Si4GeSn3 [P2] was studied in r2SCAN meta-GGA, where its cell volume V equals 203.9 Å³ and its number of formula units Z equals 1.

CaIrO3 [Pnma] was studied in r2SCAN meta-GGA, where its cell volume V (Z = 4) equals 228.4 Å³.

GaNdSrO4 [P4/nmm, no. 129] was studied in r2SCAN meta-GGA, where its cell volume V (14 atoms) equals 193.1 Å³.

GaAl2InN3Sb [P1, no. 1] was studied in SevenNet-l3i5 (machine-learned potential), where its cell volume V equals 261.1 Å³ and its number of atoms in the cell equals 16.

AgCuSc2O4 [P2/m, no. 10] was studied in DFT (PBEsol), where its cell volume V (8 atoms) equals 104.3 Å³.

Within r2SCAN+U, AlMnF5 [C2/c, no. 15] is found to have a cell volume V of 336.0 Å³ and a number of atoms in the cell of 28.

Within r2SCAN meta-GGA, BaZnBr4 [P-421c] is found to have a cell volume V of 410.0 Å³ and a number of atoms in the cell of 12.

Within DFT (PBEsol), Zn6Cd2S6TeSe [Pm, no. 6] is found to have a cell volume V of 352.4 Å³, a number of atoms in the cell of 16 and a volume per atom of 22.02 Å³.

Within r2SCAN meta-GGA, Ni2Si3 [Pnma, no. 62] is found to have a cell volume V of 258.2 Å³ and a number of formula units Z of 4.

Ga2Sc8InYN12 [C2/m, no. 12] was studied in r2SCAN meta-GGA, where its cell volume V (Z = 2) equals 552.6 Å³ and its volume per atom equals 11.51 Å³.

Ti3Ta2N5 [P-6m2, no. 187] was studied in PET-OMat-S (machine-learned potential), where its cell volume V equals 103.0 Å³ and its number of formula units Z equals 1.

Within SevenNet-0+D3(BJ) (machine-learned potential), NaCl-type RbH is found to have a cell volume V of 216.3 Å³, a number of atoms in the cell of 8 and a volume per atom of 27.04 Å³.

IrNa2N [P3121, no. 152] was studied in r2SCAN meta-GGA, where its cell volume V equals 631.4 Å³ and its number of formula units Z equals 9.

Within HSE06 hybrid DFT, RhRuHf2 [Fm-3m, no. 225] is found to have a cell volume V (Z = 4) of 272.1 Å³.

Within SCAN, AgLa3GeS7 [P63, no. 173] is found to have a cell volume V (24 atoms) of 558.6 Å³.

Within r2SCAN meta-GGA, In2AsSe [P4/mmm, no. 123] is found to have a cell volume V of 94.92 Å³ and a number of atoms in the cell of 4.

Ba4As [Pm-3m, no. 221] was studied in r2SCAN meta-GGA, where its cell volume V (5 atoms) equals 282.9 Å³.

Within MACE-MPA-0 (machine-learned potential), Sc4Ba3O9 [R-3, no. 148] is found to have a cell volume V (hexagonal axes, 48 atoms) of 712.9 Å³.

Within DFT (PBEsol), RbCl [R3m] is found to have a cell volume V (hexagonal axes) of 418.8 Å³ and a number of atoms in the cell of 12.

Within MACE-MPA-0+D3(BJ) (machine-learned potential), NaAlSe2 [I-42d] is found to have a cell volume V (Z = 4) of 397.2 Å³.

Within MACE-MPA-0+D3(BJ) (machine-learned potential), NbAg3O4 [I-42m, no. 121] is found to have a cell volume V of 269.0 Å³ and a number of atoms in the cell of 16.

Within r2SCAN meta-GGA, C11Si [Cm, no. 8] is found to have a cell volume V of 154.5 Å³ and a number of formula units Z of 2.

L21 GaTiNi2 was studied in HSE06 hybrid DFT, where its cell volume V equals 198.7 Å³, its number of formula units Z equals 4 and its volume per atom equals 12.42 Å³.

AlGaN2 [R-3m] was studied in r2SCAN meta-GGA, where its cell volume V (hexagonal axes) equals 105.9 Å³ and its number of formula units Z equals 3.